Computed values

Formula, Space group, System, Theory, Result, lab value
Cs2BaSrCl6 (cesium barium strontium chloride), Fm-3m, -, HSE, calculated minimum direct band gap 6.14 eV, -
K2Mn3CuP3, P4/nmm, -, r²SCAN, maximum local magnetic moment 3.83 Bohr magnetons; μ0M 0.00 T, -
YPd2Zn3, P6/mmm, -, r²SCAN, calculated energy gap 0.0 eV, -
LaCu2 intermetallic, P6/mmm, -, GGA-PBEsol, Debye characteristic temperature from elastic data 202.7 K, -
LuScInN3 (lutetium scandium indium nitride), I4mm, -, LDA (VWN), hole effective mass mh* harmonically averaged over directions 0.324 m0, -
TaNbSe4S2, Pm, -, r2SCAN+rVV10, formation energy per atom -0.8 eV atom⁻¹, -
DySBr, Pmmn, -, r2SCAN+D4, static dielectric constant 10, -
Rb2WI2Br4, I4/mmm, -, r2SCAN+U+rVV10, density ρ 4.88 g/cm³; decomposition energy ΔEd (compound minus competing phases) 2 meV/atom, -
CeNi4Si (cerium nickel silicide), Cmmm, -, r²SCAN, density ρ 8.25 g/cm³; decomposition energy ΔEd (compound minus competing phases) -25 meV/atom; E_coh per atom 5.10 eV atom⁻¹; DOS at EF 0.79 per eV per atom, -
ordered PdGe0.5Si0.5, P4/mmm, -, PET-OMat-S (machine-learned potential), lowest optical-branch frequency at the BZ center (negative for an imaginary mode) 54.66 cm-1, -
TlMgVO4 (thallium magnesium vanadium oxide), Pnma, -, r2SCAN+rVV10, net magnetization 0.0 μB per atom, -
cubic rubidium calcium trifluoride, -, -, the Bethe-Salpeter equation (on r2SCAN's bands), lowest singlet exciton binding energy from the Bethe–Salpeter equation 1.433 eV; splitting between the lowest singlet and the lowest bright exciton 0.000 meV; energy difference ΔE between the first non-dark singlet state and the lowest singlet state 0.000 meV; total oscillator strength of the lowest bright exciton 11.47 per nm³; lowest bright exciton oscillator strength for optimally polarised light 11.5 per nm³; singlet–triplet energy gap ΔEST 231.5 meV, -
Zr4PSCl4, P-3m1, -, vdW-DF3-opt2, formation energy per atom -1.7 eV atom⁻¹, -
La2CuMnO6 (lanthanum copper manganese oxide), I4/m, -, r²SCAN, maximum local magnetic moment 2.56 Bohr magnetons; μ0M 0.00 T; magnitude of the spin polarization at the Fermi level 0.0 %; energy gain of the FM state over the most stable alternative spin configuration -11 meV per magnetic atom, -
InBAl8As6Sb4, Pm, -, PET-OMAD-S (machine-learned potential), volume per atom 25 A^3/atom, -
CaCuSi, P63/mmc, -, r²SCAN, maximum local magnetic moment 0.04 Bohr magnetons; μ0M 0.04 T; magnitude of the spin polarization at the Fermi level 46 %; energy gain of the FM state over the most stable alternative spin configuration 3 meV per magnetic atom, -
TiSiAs, P4/nmm, -, GGA-PBEsol, electrical resistivity at 300 K 19 μΩ-cm, -
NaCl-type strontium monotelluride, -, (111)-plane biaxial strain: +3.6%, GGA-PBEsol, bulk elastic modulus 30 GPa, unstrained SrTe (Fm-3m): bulk modulus = 40 GPa
LiFeI4 (lithium iron iodide), C2/m, "2D form, number of layers: 2", vdW-DF2, E_vac − EF 6.0 eV, -
YBiSnTe4, P21/m, -, r2SCAN+rVV10, layer exfoliation energy 26.1 meV Å⁻²; exfoliation energy excluding the vdW contribution 11.7 meV Å⁻², -
Ag2SiP2, I-42d, -, r²SCAN, density ρ 5.53 g/cm³; decomposition energy ΔEd (compound minus competing phases) -22 meV/atom; E_coh per atom 3.55 eV atom⁻¹, -
loellingite iron diarsenide, -, pressurized to 10 GPa, GGA-PBEsol, longest Fe–neighbour distance in the first coordination sphere 2.316 Å; change in cell volume -5.396 %, -
TaW4 intermetallic, Fmmm, -, EAM (force field), volume per atom 16 A^3/atom, -
Bi2InSe4I, R3m, -, r2SCAN with spin-orbit coupling, energy gap from the r2SCAN meta-GGA with spin-orbit interaction 0.59 eV, -